First-principles data

InTe in #160, p-type carriers / r2SCAN+SOC (remark: The undoped crystal's own electrons and holes change the coefficient by 10 μV/K or more up to 10¹⁸ per cm³ at 900 K, and the second set's often at heavier doping and lower temperature too. Those values hang on the gap, and on giving electrons and holes the same relaxation time. r2SCAN usually makes a gap too narrow. HSE06 gives these bands a gap of 0.90 eV) / Seebeck coefficient at 600 K and a carrier concentration of 1e+18 cm⁻³: 444 uV/K / Seebeck coefficient at 600 K and a carrier concentration of 1e+19 cm⁻³: 257 uV/K / Seebeck coefficient at 600 K and a carrier concentration of 1e+20 cm⁻³: 102 uV/K
SrCaSi in Pnma, electrons / r2SCAN+SOC (remark: The undoped crystal's own electrons and holes change the coefficient by 10 μV/K or more up to 10¹⁹ per cm³ at 900 K, and the second set's often at heavier doping and lower temperature too. Those values hang on the gap, and on giving electrons and holes the same relaxation time. r2SCAN usually makes a gap too narrow) / Seebeck coefficient at 600 K and a carrier concentration of 1e+18 cm⁻³: -457 uV/K / Seebeck coefficient at 600 K and a carrier concentration of 1e+19 cm⁻³: -267 uV/K / Seebeck coefficient at 600 K and a carrier concentration of 1e+20 cm⁻³: -115 uV/K / Seebeck coefficient at 600 K and a carrier concentration of 1e+21 cm⁻³: -78 uV/K